DFT-r2SCAN gives SrZnSO5 [C2/c, No. 15] a unit cell volume (32 atoms) of 351.7 Å³ and a volume per atom of 10.99 Å³. DFT-PBEsol gives SrPb [Cmcm, No. 63] a unit cell volume of 283.2 Å³ and a number of atoms in the cell of 8. r²SCAN+U+rVV10 predicts that Ni(H2PO4)2·2H2O [P21/c, No. 14] has a unit cell volume (Z = 2) of 361.2 Å³. rev-vdW-DF2 predicts that La3Zn11 [Immm, No. 71] has a unit cell volume of 538.7 Å³, a number of formula units Z of 2 and a volume per atom of 19.24 Å³.